{"formula": "TlRh4As3", "sg": "Imm2, No. 44", "xc": "r²SCAN", "D_calc [g/cm3]": 10.47, "energy relative to competing phases [meV atom⁻¹]": 23, "atomisation energy per atom [eV atom⁻¹]": 4.50, "electronic DOS g(EF) [per eV per atom]": 0.34}
{"formula": "MnV3Zr2", "sg": "R-3m, No. 166", "xc": "r²SCAN", "D_calc [g/cm3]": 6.47, "atomisation energy per atom [eV atom⁻¹]": 4.84, "electronic DOS g(EF) [per eV per atom]": 0.80}
{"formula": "Sn4GeC3", "sg": "P-43m, No. 215", "xc": "GGA-PBE", "volume [A^3/atom]": 19.5}
{"formula": "RbIO3 (rubidium iodate)", "sg": "R3m, No. 160", "xc": "r²SCAN+rVV10", "D_calc [g/cm3]": 4.80, "energy relative to competing phases [meV atom⁻¹]": -122, "atomisation energy per atom [eV atom⁻¹]": 3.23, "observed": "density 4.56 g/cm³"}
{"formula": "LaKCs2F6", "sg": "Fm-3m, No. 225", "xc": "r²SCAN", "D_calc [g/cm3]": 4.05, "energy relative to competing phases [meV atom⁻¹]": 34, "atomisation energy per atom [eV atom⁻¹]": 4.67}
{"formula": "PbSr3O4", "sg": "Pm-3m, No. 221", "xc": "HSE", "theoretical Eg (direct) [eV]": 2.15}
{"formula": "Ag2Sr", "sg": "Fd-3m, No. 227", "xc": "r²SCAN", "E_f [eV atom⁻¹]": -0.19}
{"formula": "Sn3Mg8Si", "sg": "Pm-3m, No. 221", "xc": "PET-OMAD-S (machine-learned potential)", "volume [A^3/atom]": 24.4}
{"formula": "MoSSe", "sg": "Pm, No. 6", "case": "atomically thin sheet, N = 2 layers", "xc": "PET-MAD-S 1.6+D3(BJ) (machine-learned potential)", "cleaving energy [J m⁻²]": 0.44}
{"formula": "zinc-blende InP", "sg": "F-43m", "xc": "HSE03", "theoretical minimum direct band gap [eV]": 1.283, "observed": "band gap 1.35 eV (300 K)"}
{"formula": "WS2, doped with 10^20.7 cm⁻³ Nb, grown at 650 °C with anion share 0.3", "xc": "VASP (PBEsol)", "remark": "an upper limit", "log10(compensating charge concentration [cm^-3])": 12}
{"formula": "ScAgP2S6", "sg": "P-31c, No. 163", "xc": "r²SCAN+D4", "magnetic moment [μB per atom]": 0.00}